According to r²SCAN+U, La2CuO4 (Cmce) has a net moment per formula unit of 0.00 μB. At the PBE level, monoclinic Sr$_2$ZnMnAs$_3$ (C2/m) (remark: another spin order may be lower) shows a total magnetic moment of 4.00 μB/formula unit. According to PBE, orthorhombic HfCoSi (Pnma) has a total magnetic moment per formula unit of 0.00 μB. At the HSE06 level, tetragonal TbMnSb$_2$ (P4/nmm) (remark: another spin order may be lower) shows a magnetic moment of 6.51 μB/formula unit. According to r2SCAN, EuAgP4O12 (P21/c) has a magnetic moment per formula unit of 6.00 μB. At the r2SCAN level, Zr2Si2SeS (P4mm) shows a net moment of 0.00 μB per formula unit. According to rev-vdW-DF2, rhombohedral W$_3$Mo$_3$Te$_8$ (R$\bar{3}$) has a total spin moment of 0.00 μB/formula unit. At the HSEsol level, triclinic Ba$_{16}$CuAl$_6$NbSb$_8$S$_{40}$ (P1) shows a magnetic moment of 0.00 μB per formula unit. According to r²SCAN+SOC, cubic MoFe$_2$Al (Fm$\bar{3}$m) (remark: not the ground state; doubtful) has a total magnetic moment of 3.31 μB/formula unit. At the r²SCAN+U level, tetragonal Tl$_2$ZnNiF$_6$ (P4/mmm) shows a net magnetic moment of 0.00 μB/formula unit. At the LDA level, TaNbMo2Co12 (P-6m2) shows a net magnetic moment of 0.00 μB per formula unit. According to r2SCAN, orthorhombic Li$_2$SrBr$_4$ (Imma) has a total spin moment of 0.00 μB per formula unit.